## Y2GeTaN5 [Cmc2_1, #36]
r2SCAN meta-GGA results
energy above hull: 0.0 meV/atom
cohesive energy: 6.21 eV/atom
density: 7.66 g/cm³
formation energy with spin-orbit coupling: -1.314 eV/atom

## Ca2PtTe4O10Cl2 [P-1, #2]
r2SCAN meta-GGA results
energy above hull: 15 meV/atom
cohesive energy: 4.19 eV/atom
density: 5.16 g/cm³
formation energy with spin-orbit coupling: -1.549 eV/atom

## C11H13N2O2PS [P-1]
r2SCAN+rVV10 results
energy above hull: 201 meV/atom
cohesive energy: 4.80 eV/atom
density: 1.53 g/cm³

## Rb3Mg2CdCl9 [P-3m1, #164]
r2SCAN+rVV10 results
energy above hull: 10 meV/atom
cohesive energy: 3.42 eV/atom
density: 3.18 g/cm³

## Zn4AsPI2 [I-4, #82]
r2SCAN+rVV10 results
energy above hull: 2 meV/atom
cohesive energy: 2.43 eV/atom
density: 4.96 g/cm³
formation energy with spin-orbit coupling: -0.396 eV/atom

## Cs2NaPuAt6 [Fm-3m, #225]
r2SCAN+rVV10 results
remark: One compound that might be among its lowest competing phases, Na2PuAt6 (structure by analogy, space group P1, with 36 atoms in its primitive cell), went uncalculated, so the energy above the hull may be too low
energy above hull: 52 meV/atom

## Pb2MgWO6 [Pnma, #62]
r2SCAN meta-GGA results
energy above hull: 0.0 meV/atom
cohesive energy: 5.34 eV/atom
density: 9.14 g/cm³
formation energy with spin-orbit coupling: -2.032 eV/atom
experiment: Pb2MgWO6 (C2221): density 9190 kg/m³

## LiBaEuO3 [Cmcm, #63]
r2SCAN meta-GGA results
energy above hull: 0.0 meV/atom
cohesive energy: 5.13 eV/atom
density: 6.26 g/cm³

## C12H13Cl3N4O [P-1]
r2SCAN+rVV10 results
energy above hull: 383 meV/atom
cohesive energy: 4.60 eV/atom
density: 1.60 g/cm³

## Cu3TaSe2S2 [Cmm2, #35]
r2SCAN meta-GGA results
energy above hull: 0.0 meV/atom
cohesive energy: 4.49 eV/atom
density: 5.68 g/cm³
formation energy with spin-orbit coupling: -0.662 eV/atom

## SrCaPI [R3m, #160]
r2SCAN+rVV10 results
energy above hull: 7 meV/atom
cohesive energy: 3.95 eV/atom
density: 3.75 g/cm³
formation energy with spin-orbit coupling: -1.650 eV/atom

## BaPd(SO4)2 [C2/m, #12]
r2SCAN meta-GGA results
energy above hull: 25 meV/atom
cohesive energy: 4.63 eV/atom
density: 3.84 g/cm³

## BaPb3S4 [Cmmm, #65]
r2SCAN+rVV10 results
energy above hull: 15 meV/atom
cohesive energy: 4.08 eV/atom
density: 6.63 g/cm³
formation energy with spin-orbit coupling: -1.006 eV/atom

## Rb2HgS2 [Pbcm, #57]
r2SCAN+rVV10 results
energy above hull: 15 meV/atom
cohesive energy: 2.71 eV/atom
density: 4.35 g/cm³
formation energy with spin-orbit coupling: -1.004 eV/atom

## VW2Se2S4 [P3m1, #156]
r2SCAN+rVV10 results
energy above hull: 25 meV/atom
cohesive energy: 5.25 eV/atom
density: 6.72 g/cm³
formation energy with spin-orbit coupling: -0.855 eV/atom

## CuCdCr4O8 [I-4m2, #119]
r2SCAN+U results
energy above hull: 22 meV/atom
density: 5.62 g/cm³

## Sc2GaF9 [P-3m1, #164]
r2SCAN meta-GGA results
energy above hull: 5 meV/atom
cohesive energy: 5.37 eV/atom
density: 2.99 g/cm³

## TlMnCrS3 [P2_1/m, #11]
r2SCAN meta-GGA results
energy above hull: 33 meV/atom
cohesive energy: 3.85 eV/atom
density: 5.18 g/cm³
formation energy with spin-orbit coupling: -0.883 eV/atom

## Zr3SnO8 [I-42m, #121]
r2SCAN meta-GGA results
energy above hull: 54 meV/atom
cohesive energy: 6.81 eV/atom
density: 6.32 g/cm³
formation energy with spin-orbit coupling: -3.218 eV/atom

## C4H6AgN3O5 [Pnma, #62]
r2SCAN+rVV10 results
energy above hull: 371 meV/atom
cohesive energy: 4.44 eV/atom
density: 2.60 g/cm³

## K4LaY3Te8 [R-3m]
r2SCAN+rVV10 results
energy above hull: 6 meV/atom
cohesive energy: 4.24 eV/atom
density: 4.58 g/cm³
formation energy with spin-orbit coupling: -1.673 eV/atom

## C6H7NS [P-1]
r2SCAN+rVV10 results
energy above hull: 179 meV/atom
cohesive energy: 4.73 eV/atom
density: 1.41 g/cm³

## CsLuCr2O8 [P-3m1]
r2SCAN meta-GGA results
energy above hull: 0.0 meV/atom
cohesive energy: 5.30 eV/atom
density: 3.88 g/cm³

## CrTiO4 [C2/m, #12]
r2SCAN+U results
energy above hull: 85 meV/atom
density: 3.95 g/cm³

## IrSi3P3 [P1, #1]
r2SCAN meta-GGA results
energy above hull: 114 meV/atom
cohesive energy: 4.89 eV/atom
density: 5.25 g/cm³
formation energy with spin-orbit coupling: -0.414 eV/atom

## Cs3KCr2O8 [P-3m1]
r2SCAN meta-GGA results
energy above hull: 5 meV/atom
cohesive energy: 4.49 eV/atom
density: 3.91 g/cm³

## C3H2O4 [P4_12_12, #92]
r2SCAN+rVV10 results
energy above hull: 259 meV/atom
cohesive energy: 5.14 eV/atom
density: 1.79 g/cm³

## Ag3(AsF6)F6 [P-1, #2]
r2SCAN meta-GGA results
energy above hull: 0.0 meV/atom
cohesive energy: 3.03 eV/atom
density: 4.61 g/cm³

## Na2CdIrCl8 [P2/m, #10]
r2SCAN+rVV10 results
energy above hull: 56 meV/atom
cohesive energy: 3.12 eV/atom
density: 3.67 g/cm³
formation energy with spin-orbit coupling: -1.325 eV/atom

## KSeO3F [P-3m1, #164]
r2SCAN meta-GGA results
energy above hull: 22 meV/atom
cohesive energy: 3.53 eV/atom
density: 2.47 g/cm³

## AcNp2O8 [Cm, #8]
r2SCAN+U results
energy above hull: 89 meV/atom
density: 7.81 g/cm³

## Tl2BaTa2O7 [I4/mmm, #139]
r2SCAN meta-GGA results
energy above hull: 0.0 meV/atom
cohesive energy: 6.14 eV/atom
density: 9.09 g/cm³
formation energy with spin-orbit coupling: -2.606 eV/atom